VCo5Pt6 (Immm, #71) was studied in r²SCAN, where its vanadium 3d occupation number per atom equals 3.8, its centroid of the occupied V 3d PDOS (EF = 0) equals -2.53 eV, its cobalt 3d occupation number per atom equals 7.6, its centroid of the occupied Co 3d PDOS (EF = 0) equals -2.71 eV, its platinum 5d occupation number per atom equals 9.0 and its centroid of the occupied Pt 5d PDOS (EF = 0) equals -3.97 eV.